r2SCAN gives Li₂B₃O₄N (#6) an average volume per atom of 6.8 A^3/atom.
PBEsol predicts that NiYBC (#129) has an E_f of -0.56 eV per atom.
r2SCAN predicts that Pd₂Ba₃ (#194) has an E_f of -0.48 eV per atom.
r2SCAN+rVV10 predicts that PaTl₅Te₅ (#12) has an average volume per atom of 37.9 A^3/atom.